- ZnBe₂Te₃ (#186): r2SCAN cell volume 295.4 Å³, number of formula units Z 2
- CsKCaH4 (I4mm): r2SCAN cell volume 303.0 Å³, number of formula units Z 2